Calculated properties

Compound  Space group  Method  S 3p PDOS at E<sub>F</sub> (states/eV/S atom)
La4SbAs2S  Imma  r2SCAN+rVV10  0.039